- F as an interstitial at the interface of Y3Si5(0001) on Si(111), 1.3×10¹⁴ per cm²: r2SCAN (remark: an idealized interface; this method failed its lab check) ΔE (main interface site → interstitial site in Si interior) 3.50 eV, interfacial interstitial energy relative to the main interface site 0.00 eV, interstitial energy in the Y3Si5 interior with respect to the main interface site 1.01 eV
- phosphorus replacing silicon at the interface of C54 TiSi2(311) on Si(111), sheet concentration of 1.3×10¹⁴ atoms/cm²: r2SCAN (remark: the contact is strongly strained; an idealized interface; this method failed its lab check) site energy w.r.t. the main interface site (substitutional, bulk-like Si) 0.97 eV, energy change on moving the solute from the main interface site to a substitutional site in the 6th Si atomic layer 0.87 eV, dopant energy on the Si lattice site in the third Si atomic layer from the interface, relative to the primary interface site 0.58 eV, relative energy when substituting for Si in the first Si atomic layer (main interface site = 0) 0.21 eV, E(X_Si, C54-TiSi2 layer 1) − E(X, main interface site) 0.00 eV, E_bulk − E_interface for a substitutional dopant on the Si site of C54-TiSi2, with E_interface taken at the main interface site 0.24 eV
- Se in place of Sb at the interface of InAs on GaSb(001), 1.33×10¹⁴ per cm²: HSE06 relative energy (Sb site in bulk-like GaSb vs. main interface site) 0.24 eV, site energy w.r.t. the main interface site (substituting for Sb, 1st GaSb atomic layer) 0.00 eV
- Sb substituting for Si at the TiSi(101)/Si(001) interface, sheet concentration of 1.69×10¹⁴ atoms/cm²: r2SCAN (remark: a nearly equal site gives another shift; an idealized interface; this method failed its lab check) relative energy (Si site in bulk-like TiSi vs. main interface site) 1.34 eV
- Se in place of N at the interface of Pd(001) on GaN(0001), 1.42×10¹⁴ per cm²: r2SCAN (remark: a lone dopant may differ; an idealized interface; this method failed its lab check on Si and Ge) relative energy (N site in bulk-like GaN vs. main interface site) 2.40 eV, substitutional impurity energy on the nitrogen site in the sixth atomic plane of GaN, referenced to the principal interface site 1.81 eV, impurity energy on the N sublattice in the fourth atomic plane of GaN, referenced to the principal interfacial site 1.34 eV, E_rel (N site, GaN atomic layer 2, main interface site = 0) 0.00 eV
- S substituting for Si at the Ti5Si3(10-11)/Si(001) interface, sheet concentration of 1.69×10¹⁴ atoms/cm²: r2SCAN (remark: another sort of site lies lower; the contact is strongly strained; a lone dopant may differ; an idealized interface; this method failed its lab check) relative total energy with the impurity replacing an interfacial Ti atom, main interface site as zero 0.14 eV, relative energy (Si site in bulk-like Ti5Si3 vs. main interface site) 0.22 eV, interstitial energy in the Ti5Si3 interior with respect to the main interface site -1.41 eV
- graded SiO2/Si(001) interface containing interstitial copper, sheet concentration of 1.69×10¹⁴ atoms/cm²: r2SCAN (remark: energies inside the oxide are probably several eV too high; an idealized interface; this method failed its lab check) ΔE (main interface site → interstitial site in Si interior) -0.01 eV, interfacial interstitial energy relative to the main interface site 0.00 eV, relative energy (O site in bulk-like SiO2 vs. main interface site) 1.86 eV, interstitial energy in the SiO2 interior with respect to the main interface site 1.97 eV
- boron replacing silicon at the interface of TiC(111) with 4H-SiC(0001), sheet concentration of 3.05×10¹⁴ atoms/cm²: r2SCAN (remark: a lone dopant may differ; an idealized interface; this method failed its lab check on Si and Ge) relative energy of the dopant on a bulk-like Si site in 4H-SiC, referenced to the main interface site 1.87 eV, substitutional site energy at Si in the fifth 4H-SiC atomic layer from the interface, measured from the main interface site 1.42 eV, energy relative to the main interface site for a dopant substituting for Si in the 3rd atomic layer of 4H-SiC 1.01 eV, ΔE for Si-site substitution in atomic layer 1 of 4H-SiC, referenced to the main interface site 0.00 eV
- Sb substituting for Ge at the NiGe(212)/Ge(001) interface, sheet concentration of 1.55×10¹⁴ atoms/cm²: r2SCAN (remark: the contact is strongly strained; an idealized interface; this method failed its lab check) site energy w.r.t. the main interface site (substitutional, bulk-like Ge) 1.13 eV, energy change on moving the dopant from the main interface site to the Ge lattice site in the seventh atomic layer on the Ge side 0.93 eV, dopant energy on the Ge lattice site in the third Ge atomic layer from the interface, relative to the primary interface site 0.41 eV, energy at the substitutional site in the second Ge atomic layer relative to the main interface site 0.19 eV, relative energy when substituting for Ge in the first Ge atomic layer (main interface site = 0) 0.00 eV, site energy for Ge-site substitution in the third atomic plane of NiGe (referenced to the main interfacial site) 0.23 eV
- oxygen replacing carbon at the interface of TiC(111) with 4H-SiC(0001), sheet concentration of 3.05×10¹⁴ atoms/cm²: HSE06 (remark: a lone dopant may differ; an idealized interface; the same calculation in r2SCAN failed its lab check on Si and Ge) relative energy of the dopant on a bulk-like C site in 4H-SiC, referenced to the main interface site 3.46 eV, ΔE(X_C, 4th atomic layer of 4H-SiC) vs. main interface site 3.67 eV, E_rel (C site, TiC atomic layer 2, main interface site = 0) 0.00 eV, relative energy (C site in bulk-like TiC vs. main interface site) -0.68 eV
- N in place of Ge or Si at the interface of Si0.75Ge0.25 on Si(001), 1.69×10¹⁴ per cm²: HSE06 (remark: another sort of site lies lower; the alloy is an ordered stand-in; a nearly equal site gives another shift) site energy w.r.t. the main interface site (substitutional, bulk-like Si) 0.14 eV, interfacial interstitial energy relative to the main interface site -0.36 eV, E_rel (Ge site, Si0.75Ge0.25 atomic layer 2, main interface site = 0) 0.04 eV, E_rel (Si site, Si0.75Ge0.25 atomic layer 2, main interface site = 0) 0.00 eV, relative energy (Ge site in bulk-like Si0.75Ge0.25 vs. main interface site) 0.02 eV
- Na as an interstitial at the interface of Si0.75Ge0.25 on Si(110), 1.19×10¹⁴ per cm²: HSE06 (remark: the alloy is an ordered stand-in) ΔE (main interface site → interstitial site in Si interior) 0.15 eV, interfacial interstitial energy relative to the main interface site 0.00 eV, interstitial energy in the Si0.75Ge0.25 interior with respect to the main interface site -0.01 eV
- AlAs/GaAs(001) heterojunction with an interfacial Cl interstitial, sheet concentration of 1.56×10¹⁴ atoms/cm²: r2SCAN interstitial energy in the GaAs interior with respect to the main interface site 0.35 eV, interfacial interstitial energy relative to the main interface site 0.00 eV, interstitial energy in the AlAs interior with respect to the main interface site 0.02 eV
- substitutional Te on the Si site at the CoSi2(001)/Si(001) interface, sevenfold structure, sheet concentration of 1.69×10¹⁴ atoms/cm²: r2SCAN (remark: the contact is strongly strained; a lone dopant may differ; an idealized interface; this method failed its lab check) relative energy (Si site in bulk-like CoSi2 vs. main interface site) 1.16 eV
- O interstitial at the Al(001)/Ge(001) interface, sheet concentration of 1.55×10¹⁴ atoms/cm²: HSE06 (remark: an idealized interface; the same calculation in r2SCAN failed its lab check) ΔE (main interface site → interstitial site in Ge interior) 2.40 eV, interfacial interstitial energy relative to the main interface site 0.00 eV, relative total energy with the impurity replacing an interfacial Al atom, main interface site as zero -0.07 eV, ΔE (main interface site → interstitial site in Al interior) 0.03 eV
- Te_As at the Pd(001)/GaAs(001) interface, sheet concentration of 1.56×10¹⁴ atoms/cm²: HSE06 (remark: a lone dopant may differ; an idealized interface; the same calculation in r2SCAN failed its lab check on Si and Ge) relative energy (As site in bulk-like GaAs vs. main interface site) 1.23 eV, impurity energy on the As sublattice in the fourth atomic plane of GaAs, referenced to the principal interfacial site 0.39 eV, E_rel (As site, GaAs atomic layer 2, main interface site = 0) 0.00 eV